First-principles data

We ran r2SCAN on Fe2RhAu (I4/mmm, #139) and found that its conventional cell volume is 112.2 Å³, its number of formula units Z is 2 and its volume per atom is 14.02 Å³. We ran PBEsol on AgZn2BO4 (I-42m, #121) and found that its unit cell volume (Z = 2) is 165.3 Å³ and its volume per atom is 10.33 Å³. We ran PBEsol on LiAlW2O8 (P-3m1) and found that its unit cell volume (Z = 1) is 153.1 Å³. We ran r2SCAN+rVV10 on Sc2Mn2PbSi (Imma, #74) and found that its volume of the unit cell is 464.8 Å³ and its number of formula units Z is 4. When BeCdSi2P4 (I-4, #82) is calculated with r2SCAN, the cell volume (16 atoms) is 302.4 Å³ and the volume per atom is 18.90 Å³. When K3Cu2HP4O14 (P-1) is calculated with r2SCAN+U, the unit cell volume (24 atoms) is 323.0 Å³. We ran HSE06 on KAgSe (P4/nmm, #129) and found that its unit cell volume (6 atoms) is 158.8 Å³. When SnSi5 (Imm2, #44) is calculated with PBEsol, the unit cell volume (12 atoms) is 264.9 Å³.